DFT results

Sc3Zn2Sn (Cmmm)
functional: r²SCAN
plasma frequency: 3.08 eV
rms Fermi velocity: 3.60 ×10⁵ m/s
resistivity times mean free path: 20.8 ×10⁻¹⁶ Ω m²
lowest plasma frequency: 2.19 eV
highest plasma frequency: 3.61 eV
resistivity times mean free path along best axis: 15.1 ×10⁻¹⁶ Ω m²